Computed values

crystal & symmetry & method & remark & result \\
\hline
Ca$_{2}$Cu$_{2}$Si & C2/c, No. 15 & GGA-PBEsol & without LO-TO splitting & ω$_{max}$(Γ) 298 cm-1 \\
Mg$_{2}$Pd$_{5}$Al & Pbam, No. 55 & r²SCAN & - & Pd 4d electron count per atom (filled states) 9.5; band center ε_4d − E$_{F}$ of occupied Pd states -2.97 eV; Al 3p electron count per atom (filled states) 2.3; band center ε_3p − E$_{F}$ of occupied Al states -3.47 eV \\
In$_{2}$Te$_{2}$S & Imm2, No. 44 & r2SCAN and r2SCAN+rVV10 & - & ε(0) 12.5 \\
Cu$_{3}$Mg$_{2}$TaO$_{6}$ & C2/m, No. 12 & r2SCAN+U & - & D$_{calc}$ 6.05 g/cm^3 \\